Simulation summary

Mn₂Al₉ (P2₁/c), (001) face, outermost layer Mn, subsurface Al
functional: DFT-r2SCAN
work function φ: 4.02 eV

NiAs-type FeSb, (10-10) face, outermost layer Sb, subsurface 2 Fe
functional: DFT-r2SCAN
work function φ: 4.73 eV